When tetragonal AlW (P4/nmm) is calculated with HSE06, the lowest optical phonon frequency at Γ (imaginary shown as negative) is 154.0 cm⁻¹.
When In5Ga2As3Bi4 (R3m) is calculated with r²SCAN (remark: metallic, and in good metals electrons carry most of the heat; the lattice part leaves out scattering by electrons, so may be too high), the lowest optical phonon frequency at Γ (imaginary shown as negative) is 17.71 cm⁻¹ and the κ_ph ∥ c at room temperature is 1.526 W/m·K.
We ran GGA-PBEsol on monoclinic CdAu₂SiS₃Te (Cm) (remark: doubtful: it relaxed to a cell whose proportions differ from the given one's by over 8%) and found that its lowest optical phonon frequency at Γ (imaginary shown as negative) is 28.77 cm⁻¹.
We ran r²SCAN on tetragonal InNiPt₂ (P4/mmm) and found that its lowest optical phonon frequency at Γ (imaginary shown as negative) is 94.10 cm⁻¹.
We ran GGA-PBEsol on tetragonal Ga₂SbSe₄ (I4/m) (with the lattice vectors of Ga₂SbS₄) and found that its lowest optical phonon frequency at Γ (imaginary shown as negative) is -42.06 cm⁻¹.
When Ti3TaIn2 (P4/mmm) (at 10 GPa) is calculated with SOGGA11, the lowest optical phonon frequency at Γ (imaginary shown as negative) is 99.34 cm⁻¹.
When tetragonal NbO (P4/nmm) is calculated with GGA-PBEsol, the lowest optical phonon frequency at Γ (imaginary shown as negative) is -213.9 cm⁻¹.
When MoAlB4 (Immm) is calculated with PET-OMat-S (machine-learned potential), the lowest optical phonon frequency at Γ (imaginary shown as negative) is 168.2 cm⁻¹.
When epsilon-Cu3Sn (Pmmn) (+3% shear strain between [010] and [100]) is calculated with r²SCAN, the lowest optical phonon frequency at Γ (imaginary shown as negative) is 92.47 cm⁻¹.
We ran GGA-PBEsol on NbW (Fd-3m) (remark: doubtful: differences from other cells or methods may come from unequal k-meshes, smearings or other settings) and found that its lowest optical phonon frequency at Γ (imaginary shown as negative) is 171.5 cm⁻¹.
We ran PET-OMAD-S (machine-learned potential) on Pt2Cu5Ni (I4/mmm) (+2% biaxial strain in the (100) plane, other dimensions held) and found that its lowest optical phonon frequency at Γ (imaginary shown as negative) is 54.28 cm⁻¹.
When tetragonal Mg₂AgCa₃ (P4/mmm) is calculated with HSE06, the lowest optical phonon frequency at Γ (imaginary shown as negative) is 63.78 cm⁻¹.